- Bi2ZnCaNa2 (Pmc2_1): r2SCAN+rVV10 percentage of solar radiation absorbed by an opaque slab 59 %, luminous transmittance T_lum for a 10 nm thin film 25 %, hyperbolic window width 0.00 eV, mean ε2 over 800–2500 nm (interband only, no Drude term) 3.3
- H2Te (P2_1/m): r2SCAN+rVV10 percentage of solar radiation absorbed by an opaque slab 41 %, hyperbolic window width 5.77 eV, mean ε2 over 800–2500 nm (interband only, no Drude term) 8.4
- Sn6TeSe2S3 (C2/m): r2SCAN+rVV10 percentage of solar radiation absorbed by an opaque slab 49 %, luminous transmittance T_lum for a 10 nm thin film 17 %, hyperbolic window width 0.00 eV, mean ε2 over 800–2500 nm (interband only, no Drude term) 12
- RuGe2 (C2/m): r2SCAN percentage of solar radiation absorbed by an opaque slab 52 %, luminous transmittance T_lum for a 10 nm thin film 20 %, hyperbolic window width 0.00 eV, mean ε2 over 800–2500 nm (interband only, no Drude term) 9.3
- La5Y3P8 (R-3m): r2SCAN+rVV10 percentage of solar radiation absorbed by an opaque slab 65 %, luminous transmittance T_lum for a 10 nm thin film 46 %, hyperbolic window width 0.00 eV, mean ε2 over 800–2500 nm (interband only, no Drude term) 9.4
- Tl2O3 (R-3c): r2SCAN percentage of solar radiation absorbed by an opaque slab 78 %, luminous transmittance T_lum for a 10 nm thin film 70 %, hyperbolic window width 0.00 eV, mean ε2 over 800–2500 nm (interband only, no Drude term) 2.5
- CaAsO3 (Cmcm): r2SCAN percentage of solar radiation absorbed by an opaque slab 63 %, hyperbolic window width 2.93 eV, mean ε2 over 800–2500 nm (interband only, no Drude term) 0.03
- AlNbRu2 (Fm-3m): r2SCAN percentage of solar radiation absorbed by an opaque slab 46 %, luminous transmittance T_lum for a 10 nm thin film 13 %, mean ε2 over 800–2500 nm (interband only, no Drude term) 11
- SnGaKTe3 (Cmcm): r2SCAN+rVV10 percentage of solar radiation absorbed by an opaque slab 66 %, luminous transmittance T_lum for a 10 nm thin film 42 %, hyperbolic window width 0.00 eV, mean ε2 over 800–2500 nm (interband only, no Drude term) 3.4